| Formula | Space group | Theory | Formation energy per atom [eV per atom] |
|---|---|---|---|
| Tl4Mn3Se5 | Cm, no. 8 | r2SCAN+rVV10 | -0.66 |